When C12H28Cs2MgN12O22 in P-1 is calculated with r2SCAN+rVV10, the energy above the convex hull is 19 meV atom⁻¹, the energy of cohesion is 4.62 eV/atom and the ρ is 2.21 g cm⁻³. We ran MS1 on V3P in Pm-3n and found that its calculated band gap is 0.00 eV. We ran r2SCAN on orthorhombic NpOF in Pmmn, #59 and found that its calculated band gap is 1.48 eV. We ran BLYP on tetragonal barium scandium iron oxide Ba$_2$ScFeO$_6$ in P4/mmm, #123 (spins 120° spiral) and found that its highest spin moment of any atom is 2.565 μB. We ran HISS on tetragonal cadmium tin sulfide Cd$_3$SnS$_4$ in P4/mmm, #123 (remark: without LO-TO splitting) and found that its highest optical phonon frequency at Γ is 271 cm^-1. When the (101) surface of tetragonal strontium copper oxide Sr$_5$Cu$_2$O$_8$ in I4/mmm, #139 is calculated with r2SCAN (remark: may be polar), the surface formation energy is 1.17 J/m². When monoclinic cesium sodium uranium telluride Cs$_3$NaU$_2$Te$_6$ in C2/m, #12 is calculated with r2SCAN+rVV10, the magnetic moment per atom is 0.33 μB per atom. When rhombohedral intermetallic Sc$_4$Zn$_3$In in R$\bar{3}$m, #166 is calculated with r2SCAN, the magnetic moment per atom is 0.00 μB per atom. We ran r2SCAN+rVV10 on orthorhombic GaSr$_2$GeSe$_5$ in Cmc2$_1$, #36 and found that its magnetic moment per atom is 0.03 μB per atom. When rhombohedral intermetallic La$_2$Mg$_5$Zn$_{12}$ in R$\bar{3}$m, #166 is calculated with r2SCAN, the number of interstitial electrons per formula unit is 0.05. When orthorhombic intermetallic Nb$_{12}$NiIn$_3$ in Pmmm, #47 is calculated with r2SCAN, the N_4d(E$_F$) of Nb in states/(eV·Nb atom) is 1.21, the N_3d(E$_F$) of Ni in states/(eV·Ni atom) is 0.82, the N_5s(E$_F$) of In in states/(eV·In atom) is 0.033 and the N_5p(E$_F$) of In in states/(eV·In atom) is 0.29. We ran r2SCAN+rVV10 on C6H6NO8PrS in P-1 (remark: without LO-TO splitting) and found that its highest optical phonon frequency at Γ is 3496 cm^-1.